Calculated properties

Compound  Symmetry  Functional  Result
Ni5Cm4Hf5Ge4As2F10  R3m  hybrid DFT (HSE06)  cell volume V (hexagonal axes, 90 atoms) 1382 Å³; volume per atom 15.36 Å³
ZrF4  Fdd2  DFT (PBEsol)  conventional cell volume 612.7 Å³; number of formula units Z 8
SmTe3  Cmcm  r²SCAN+D4  volume of the conventional unit cell 494.9 Å³; number of atoms in the cell 16
BaNi2As2  C2/m  PET-OMat-S (machine-learned potential)  conventional cell volume (10 atoms) 204.1 Å³; volume per atom 20.41 Å³
diamond cubic Si  Fd-3m  DFT (r2SCAN)  volume of the unit cell 161.8 Å³; number of atoms in the cell 8
BaAu2SnSi  P4/nmm  DFT (r2SCAN)  unit cell volume (10 atoms) 236.0 Å³
NaPd3Si2  Imma  DFT (PBEsol)  volume of the unit cell 389.3 Å³; number of atoms in the cell 24; volume per atom 16.22 Å³
Al5AsSb4  R3m  hybrid DFT (HSE06)  volume of the unit cell (hexagonal axes) 840.9 Å³; number of formula units Z 3; volume per atom 28.03 Å³
YbMn4Cm3O12  Pm  r²SCAN+U  volume of the conventional unit cell (20 atoms) 234.0 Å³
Sc2NbAs3  I4/mmm  DFT (PBEsol)  volume of the unit cell (Z = 2) 226.8 Å³
alpha-Si3N4  P31c  non-SCC DFTB (tight binding)  cell volume V (28 atoms) 291.0 Å³
CsNa2AsO4  P21/m  r²SCAN+rVV10  unit cell volume (16 atoms) 267.7 Å³; volume per atom 16.73 Å³
CrSBr  Pmmn  vdW-DF  unit cell volume 145.8 Å³; number of atoms in the cell 6
Pd2AuBi  Fm-3m  PET-MAD-S 1.6 (machine-learned potential)  unit cell volume 292.7 Å³; number of atoms in the cell 16; volume per atom 18.30 Å³
Sc3ZnGa3  C2/m  DFT (r2SCAN)  cell volume V 526.7 Å³; number of atoms in the cell 28
TiS  R3m  r²SCAN+rVV10  cell volume V (hexagonal axes) 490.8 Å³; number of formula units Z 15
Ca3GaAs3  P63/m  r²SCAN+rVV10  volume of the unit cell (14 atoms) 386.1 Å³
FeCoPt  Imm2  EAM (force field)  unit cell volume 72.64 Å³; number of formula units Z 2; volume per atom 12.11 Å³
Ru4NiRh3P4  P-43m  BEEF-vdW  volume of the conventional unit cell (12 atoms) 168.8 Å³; volume per atom 14.06 Å³
Nb3CrRu4  Im-3m  DFT (r2SCAN)  conventional cell volume 244.8 Å³; number of atoms in the cell 16
K2PdF3Br  Amm2  DFT (PBEsol)  conventional cell volume (14 atoms) 280.1 Å³
Tb2Rh9B6  P6/mmm  DFT (r2SCAN)  cell volume V (17 atoms) 228.8 Å³
Al2NbVTe6  P-1  r²SCAN+rVV10  cell volume V (Z = 3) 873.0 Å³
graphite (C)  P63/mmc  r²SCAN+rVV10  unit cell volume 34.76 Å³; number of atoms in the cell 4
SrCd2Ge2  I4/mmm  DFT (PBE)  unit-cell volume 247.1 Å³; number of atoms in the cell 10; volume per atom 24.71 Å³
Nb6Si2B  P-62m  DFT (r2SCAN)  unit cell volume (Z = 1) 140.3 Å³; volume per atom 15.59 Å³
ZrTiCu  P4/nmm  MS-B86bl  conventional cell volume (6 atoms) 104.2 Å³; volume per atom 17.37 Å³
SiC2F8  C2  optB86b-vdW  unit cell volume (22 atoms) 316.6 Å³
AgGaS2  Pmn21  PET-OMAD-S (machine-learned potential)  conventional cell volume 170.1 Å³; number of formula units Z 2
Ba2CuInO3S  P4/nmm  DFT (r2SCAN)  unit cell volume 284.9 Å³; number of atoms in the cell 16; volume per atom 17.81 Å³
Sr2CaTi2O7  I4mm  rigid-ion Morse (force field)  cell volume V (24 atoms) 305.7 Å³; volume per atom 12.74 Å³
CuScS2  P3m1  DFT (r2SCAN)  unit cell volume 72.44 Å³; number of atoms in the cell 4